First-principles data

Calculations on La3RhGa (C2/m) with r2SCAN yield a plasma energy of 1.92 eV, a root mean square (RMS) electron velocity on the Fermi surface of 2.32 ×10⁵ m/s, a ρ0λ product of 33.1 ×10⁻¹⁶ Ω m², a minimum unscreened plasma frequency of 1.75 eV, a maximum plasma frequency of 2.01 eV and a resistivity scaling figure of merit ρλ for the best axis of 30.3 ×10⁻¹⁶ Ω m².